Q: What does r2SCAN give for vuagnatite (CaAlSiO5H) (remark: signs depend on the cell's orientation)?
A: The piezoelectric strain coefficient (d14) is 2.6 pC/N, the piezoelectric strain coefficient (d25) is 0.0 pC/N and the piezoelectric strain coefficient (d36) is 0.7 pC/N.

Task: estimate the r2SCAN+rVV10 result for NpOBr [P4/nmm].
Answer: energy above hull 0.0 meV/atom, cohesive energy 6.01 eV/atom, density 9.33 g/cm³ and formation energy with spin-orbit coupling -2.848 eV/atom

Q: What does r2SCAN give for monoclinic Ni4VZr2As4 [Pm]?
A: The magnetisation is 0.081 T and the spin polarisation at Fermi level is 62 %.

Task: estimate the HSE06 result for InAlPAs [Pmm2] (+1.5% uniaxial strain along [001], other dimensions held).
Answer: lowest optical phonon at the zone centre (negative if imaginary) 52.72 cm⁻¹

Task: estimate the MACE-MPA-0 (machine-learned potential) result for rhombohedral In4Ga3As4Sb3 [R3m].
Answer: formation energy -0.2 eV per atom

Task: estimate the r2SCAN result for orthorhombic Ga4CoY [Cmcm].
Answer: states at the Fermi level 0.32 per eV per atom

Task: estimate the r2SCAN result for hexagonal RhZrY [P-62m].
Answer: wavelength (dip in reflectance) 550 nm and reflectance (dip in reflectance) 41 %

Q: What does r2SCAN+SOC give for tetragonal RuTbAsO [P4/nmm] (remark: The undoped crystal's own electrons and holes change the coefficient by 10 μV/K or more up to 10²¹ per cm³ at 300 K, up to 10²¹ at 600 K and up to 10²¹ at 900 K, and the second set's often at heavier doping and lower temperature too. Those values hang on the overlap, and on giving electrons and holes the same relaxation time. r2SCAN can close a real gap. In the DFT code and without spin-orbit coupling, HSE06 gives these bands no gap)?
A: The undoped Seebeck coefficient (300 K) is 6 μV/K, the undoped Seebeck coefficient (600 K) is 9 μV/K and the undoped Seebeck coefficient (900 K) is 10 μV/K.

Q: What does r2SCAN+rVV10 give for Ti3InN(100) [Pm-3m] on an IrO2(110) [P42/mnm] substrate?
A: The work of separation is 5.02 J/m², the shortest distance across is 1.87 Å and the contact potential is -2.40 eV.

Task: estimate the r2SCAN result for the Fe 2p core level of FePO4 [Cmcm] (reference: LaFePO, in space group 129).
Answer: initial state part of the shift 1.41 eV

Q: What does r2SCAN+rVV10 give for tetragonal Bi3Sr5F [I4/mcm] (at 300 K)?
A: The lattice thermal conductivity is 0.73 W/(m K), the isotopically pure lattice thermal conductivity is 0.73 W/(m K), the lattice thermal conductivity in 100 nm grains is 0.62 W/(m K), the lattice thermal diffusivity is 0.61 mm²/s, the isochoric heat capacity is 1.20 MJ/(m³ K) and the heat capacity weighted anharmonic linewidth percent of frequency is 2.8.

Q: What does r2SCAN+SOC give for hole carriers in orthorhombic SnICl [Pnma]?
A: The highest power factor over relaxation time (300 K) is 22 ×10¹⁰ W/(m K² s), the highest power factor over relaxation time (600 K) is 37 ×10¹⁰ W/(m K² s) and the highest power factor over relaxation time (900 K) is 44 ×10¹⁰ W/(m K² s).